First-principles data

Compound; Case; Method; Remark; Standard deviation over sites of the vertical charge transition level above the VBM, charge -1 to 0 [eV]
non-crystalline aluminum-hafnium-oxygen (25 at.% Al, 12.5 at.% Hf and 62.5 at.% O); hydrogen at an interstitial site; DFT-HSE06; "this method missed its lab check; a learned potential made the glass"; 0.32